Sr<sub>2</sub>Pb in #194
functional: HSE06 with spin-orbit coupling
bandgap calculated using HSE06 with SOC: 0.00 eV
E<sub>inv</sub> (HSE06, negative for inverted bands): -1.38 eV
HSE06 topological band gap: 0.00 eV